Computed values

SevenNet-0 (machine-learned potential) gives LiMgPdSn-type VMnCoAl a unit-cell volume of 194.6 Å³ and a number of formula units Z of 4.